Compound & Space group & Theory & Remark & Result \\
\hline
Al$_2$PAs & P4/mmm, #123 & DFT (LDA) & - & volume of the unit cell 66.87 Å³; number of formula units Z 1 \\
TcNiPdSe$_6$ & P312, #149 & rev-vdW-DF2 & doubtful & unit cell volume 175.2 Å³; number of formula units Z 1; volume per atom 19.47 Å³ \\